| Crystal | Space group | System | Method | Remark | Result |
|---|---|---|---|---|---|
| Mg₂Zn₂SeTe₃ | R3m, no. 160 | on the lattice of Cd2Mg2SeTe3 | PBEsol | - | lowest optical phonon frequency at Γ (imaginary shown as negative) 33.47 cm-1 |
| NbGa₃/gallium nitride (000-1) interface | - | - | r2SCAN with HSE06 band edges | this method failed its lab check | Schottky barrier height for electrons 0.15 eV; Schottky barrier height for holes 3.00 eV |
| Ru₃Ti deposited on amorphous hafnium oxide | - | - | r2SCAN with HSE06 band edges | a learned potential made the glass; doubtful | Schottky barrier height for holes 3.772 eV |
| neodymium cobalt boride (NdCo₁₂B₆) | R-3m, no. 166 | (10-11) facet, terminated by 2 Co, with Co beneath | r2SCAN | - | workfunction 4.22 eV |
| Ag₂Sr₂AsPO₈ | Amm2, no. 38 | - | r2SCAN+D3(BJ) | doubtful: it includes the strain energy of another functional's geometry | ΔHf -2.12 eV/atom |
| CuAu-ordered GaAlAs2 | P-4m2 | - | DD-RSH-CAM with spin-orbit coupling | - | calculated Eg^dir − Eg (DD-RSH-CAM) 0.09 eV |
| calcium orthogermanate | Pnma, no. 62 | - | r2SCAN | - | phonon cut-off frequency ν_max 810 cm-1; highest zone-centre LO frequency 810 cm-1; phonon band center 355 cm-1; ΘD from the first moment of the phonon DOS 682 K; largest phonon DOS gap 148 cm-1; zero-point energy 66.1 meV per atom |
| B-type europium(III) oxide | - | - | r2SCAN | - | Eu 5d orbital occupancy per atom 1.2; occupied Eu 5d band centre relative to the VBM -2.95 eV; Eu 4f orbital occupancy per atom 6.2; occupied Eu 4f band centre relative to the VBM -1.21 eV; O 2p orbital occupancy per atom 4.8; occupied O 2p band centre relative to the VBM -2.42 eV |
| intermetallic Sr₃Pt₂Ga₄ | C2/m, no. 12 | - | r2SCAN | - | B0 56 GPa |
| intermetallic MnFeAl₂ | I4/mmm, no. 139 | - | r2SCAN | - | volume 13.4 Å^3/atom |
| copper metasilicate | P2₁/m, no. 11 | - | r2SCAN+U | - | B0 75 GPa |
| Sc2AgSe | Cmcm | - | r2SCAN | - | unscreened intraband plasma energy 3.21 eV; lowest of the three principal unscreened plasma energies 1.89 eV; lowest plasmon energy ħω_pl 11.06 eV; −ε1/ε2 at 633 nm 0.27; solar absorptivity of the opaque material 47 %; daylight transmission at 10 nm thickness 49 % |